formula & theory & remark & result \\
\hline
molybdenum trioxide (100) with a Bi₂Te₂Se(0001) overlayer & r2SCAN+rVV10 with HSE06 band edges & - & valence-band edge of Bi₂Te₂Se above that of MoO₃ 3.01 eV \\
Pn-3m Cu2O(110) on Imma Zn2SnO4(010) [spinel (110)] & r2SCAN+rVV10 with HSE06 band edges & - & valence-band edge of Cu₂O above that of Zn₂SnO₄ 1.14 eV; conduction-band edge of Cu₂O above that of Zn₂SnO₄ 0.271 eV \\
copper gallium diselenide (103) with a silver gallium sulfide (103) overlayer, lattice match 2 & r2SCAN+rVV10 & not checked against measurements & valence-band edge of AgGaS₂ above that of CuGaSe₂ -0.87 eV; conduction-band edge of AgGaS₂ above that of CuGaSe₂ 0.14 eV \\
boron phosphide (110) with a silver gallium telluride (101) overlayer & r2SCAN+rVV10 with HSE06 band edges & - & valence-band edge of AgGaTe₂ above that of BP 0.660 eV; conduction-band edge of AgGaTe₂ above that of BP -0.232 eV \\
barium fluoride (111) with a rhombohedral gallium oxide (0001) overlayer & r2SCAN+rVV10 with HSE06 band edges & - & valence-band edge of Ga₂O₃ above that of BaF₂ 1.94 eV; conduction-band edge of Ga₂O₃ above that of BaF₂ -2.26 eV \\
strontium titanate (100) with a barium carbonate (101) overlayer & r2SCAN+rVV10 with HSE06 band edges & - & valence-band edge of BaCO₃ above that of SrTiO₃ -0.511 eV; conduction-band edge of BaCO₃ above that of SrTiO₃ 2.42 eV \\
copper indium diselenide (110) with a Ca₂PI(10-14) overlayer & r2SCAN+rVV10 with HSE06 band edges & - & valence-band edge of Ca₂PI above that of CuInSe₂ -0.318 eV; conduction-band edge of Ca₂PI above that of CuInSe₂ 1.27 eV \\
RbLuSe₂(10-14) with a disilicon dinitride oxide (100) overlayer & r2SCAN+rVV10 with HSE06 band edges & - & valence-band edge of Si₂N₂O above that of RbLuSe₂ -3.38 eV; conduction-band edge of Si₂N₂O above that of RbLuSe₂ 0.619 eV \\
indium antimonide (111)A with a hexagonal molybdenum ditelluride (0001) overlayer & r2SCAN+rVV10 with HSE06 band edges & - & valence-band edge of MoTe₂ above that of InSb -0.886 eV \\
barium orthotitanate (010) with a beryllium selenide (110) overlayer, lattice match 2 & r2SCAN+rVV10 with HSE06 band edges & - & valence-band edge of BeSe above that of Ba₂TiO₄ 0.415 eV; conduction-band edge of BeSe above that of Ba₂TiO₄ -2.01 eV \\
lead zirconate (100) with a tetraindium triselenide (010) overlayer & r2SCAN+rVV10 with HSE06 band edges & - & valence-band edge of In₄Se₃ above that of PbZrO₃ 2.77 eV; conduction-band edge of In₄Se₃ above that of PbZrO₃ -0.136 eV \\
cubic gallium nitride (110) with an indium monosulfide (010) overlayer & r2SCAN+rVV10 with HSE06 band edges & - & valence-band edge of InS above that of GaN 1.40 eV; conduction-band edge of InS above that of GaN 0.29 eV \\
R-3m RbHoSe2(0001) on P63/mmc MoTe2(0001) & r2SCAN+rVV10 with HSE06 band edges & 4f levels left out & valence-band edge of RbHoSe₂ above that of MoTe₂ 0.849 eV; conduction-band edge of RbHoSe₂ above that of MoTe₂ 2.20 eV \\
Zr₂N₂S(0001) with a nickel chloride (0001) overlayer & r2SCAN+rVV10 with HSE06 band edges & - & valence-band edge of NiCl₂ above that of Zr₂N₂S -2.70 eV; conduction-band edge of NiCl₂ above that of Zr₂N₂S 0.108 eV \\
I4/mmm Sr2TiO4(001) on P-4m2 Ga2AsP(001) [zincblende (100)] & r2SCAN+rVV10 with HSE06 band edges & - & valence-band edge of Sr₂TiO₄ above that of Ga₂AsP -2.92 eV; conduction-band edge of Sr₂TiO₄ above that of Ga₂AsP -1.14 eV \\
P63/mmc MoS2(0001) on R-3 Te4O9(0001) & r2SCAN+rVV10 with HSE06 band edges & - & valence-band edge of MoS₂ above that of Te₄O₉ 1.88 eV; conduction-band edge of MoS₂ above that of Te₄O₉ -0.29 eV \\
cubic germanium telluride (100) with a BaCu₂O₂(001) overlayer & r2SCAN+rVV10 with HSE06 band edges & - & valence-band edge of BaCu₂O₂ above that of GeTe -1.61 eV; conduction-band edge of BaCu₂O₂ above that of GeTe 0.69 eV \\
hafnium silicate (110) with a copper aluminum ditelluride (001) overlayer & r2SCAN+rVV10 with HSE06 band edges & - & valence-band edge of CuAlTe₂ above that of HfSiO₄ 3.52 eV; conduction-band edge of CuAlTe₂ above that of HfSiO₄ -1.66 eV \\
strontium disulfide (112) with a nickel oxide (100) overlayer & r2SCAN+rVV10 with HSE06 band edges & - & valence-band edge of NiO above that of SrS₂ -1.23 eV; conduction-band edge of NiO above that of SrS₂ 1.02 eV \\
aluminum antimonide (110) with a CaCd₂Sb₂(10-11) overlayer & r2SCAN+rVV10 with HSE06 band edges & - & valence-band edge of CaCd₂Sb₂ above that of AlSb 0.38 eV; conduction-band edge of CaCd₂Sb₂ above that of AlSb -0.59 eV \\
gallium arsenide (110) with a bismuth metasilicate (100) overlayer & r2SCAN+rVV10 with HSE06 band edges & - & valence-band edge of Bi₂SiO₅ above that of GaAs -2.40 eV \\
lanthanum zirconate (110) with a lead selenide (110) overlayer & r2SCAN+rVV10 with HSE06 band edges & - & valence-band edge of PbSe above that of La₂Zr₂O₇ 2.60 eV \\
rubidium sulfide (110) with an Y₂MoO₆(010) overlayer & r2SCAN+rVV10 with HSE06 band edges & - & valence-band edge of Y₂MoO₆ above that of Rb₂S -1.72 eV; conduction-band edge of Y₂MoO₆ above that of Rb₂S -1.35 eV \\
P-3m1 Pr2O2Se(0001) on P4/nmm PbBrF(001) & r2SCAN+rVV10 with HSE06 band edges & 4f levels left out & valence-band edge of Pr₂O₂Se above that of PbBrF 2.73 eV \\
ditellurium pentoxide (001) with a magnesium fluoride (101) overlayer & r2SCAN+rVV10 with HSE06 band edges & - & valence-band edge of MgF₂ above that of Te₂O₅ -2.33 eV; conduction-band edge of MgF₂ above that of Te₂O₅ 3.97 eV \\
aluminum arsenide (110) with a magnesium germanium arsenide (110) overlayer & r2SCAN+rVV10 with dielectric-dependent hybrid r2SCAN band edges & not checked against measurements & valence-band edge of MgGeAs₂ above that of AlAs 0.29 eV; conduction-band edge of MgGeAs₂ above that of AlAs -0.26 eV \\
C2/c CaAl4O7(100) on Fm-3m K2Pt(111) & r2SCAN+rVV10 with HSE06 band edges & - & valence-band edge of CaAl₄O₇ above that of K₂Pt -3.13 eV; conduction-band edge of CaAl₄O₇ above that of K₂Pt 0.926 eV \\
hafnium silicate (110) with a zinc pyrovanadate (111) overlayer & r2SCAN+rVV10 with HSE06 band edges & - & valence-band edge of Zn₂V₂O₇ above that of HfSiO₄ 0.24 eV; conduction-band edge of Zn₂V₂O₇ above that of HfSiO₄ -3.60 eV \\
RbAgO(101) with a ScPdSb(110) overlayer & r2SCAN+rVV10 with HSE06 band edges & - & valence-band edge of ScPdSb above that of RbAgO 2.39 eV; conduction-band edge of ScPdSb above that of RbAgO -0.09 eV \\
copper gallium diselenide (103) with a silver(III) oxide (010) overlayer & r2SCAN+rVV10 with HSE06 band edges & - & valence-band edge of Ag₂O₃ above that of CuGaSe₂ -0.979 eV; conduction-band edge of Ag₂O₃ above that of CuGaSe₂ -0.642 eV \\
indium arsenide (110) with a cubic copper(I) iodide (110) overlayer & hybrid DFT (HSE06) & not checked against measurements & valence-band edge of CuI above that of InAs -0.09 eV; conduction-band edge of CuI above that of InAs 2.16 eV \\
copper indium telluride (110) with an aluminum antimonide (110) overlayer, lattice match 2 & hybrid DFT (HSE06) & this method missed its lab check & valence-band edge of AlSb above that of CuInTe₂ -0.05 eV; conduction-band edge of AlSb above that of CuInTe₂ 0.68 eV \\